Within HSEsol, BeB12H12 [C2/c] is found to have a total spin moment per formula unit of 0.00 μB. Cs3AcPu2S6 [C2/m] was studied in r²SCAN+rVV10, where its total spin moment per formula unit equals 0.00 μB. TiCo4Cu [F-43m] was studied in TM (remark: doubtful), where its total spin moment per formula unit equals 4.53 μB. Within r2SCAN meta-GGA, BaNiZn2 [Cmcm] is found to have a total spin moment per formula unit of 0.00 μB. Within r²SCAN+rVV10, ZnGe3Sb2 [Pmma] is found to have a total spin moment per formula unit of 0.00 μB. NaAgSb2 [Cmcm] was studied in r²SCAN+rVV10, where its total spin moment per formula unit equals 0.00 μB. V2Ni [Fmmm] was studied in r2SCAN meta-GGA, where its total spin moment per formula unit equals 0.00 μB. Within r2SCAN meta-GGA, Ag6GeO4(SO4) [I4_1/amd] is found to have a total spin moment per formula unit of 0.00 μB. Within HSE06 hybrid DFT, Cd3B4O9 [Cmm2] is found to have a total spin moment per formula unit of 0.00 μB. B2 ZrZn was studied in r²SCAN+rVV10, where its total spin moment per formula unit equals 0.00 μB. Within r²SCAN+rVV10, Rb12Ag3O5 [P321] is found to have a total spin moment per formula unit of 0.00 μB. Within DFT (PBEsol), Rb2TlSn3F9 [Amm2] is found to have a total spin moment per formula unit of 0.00 μB.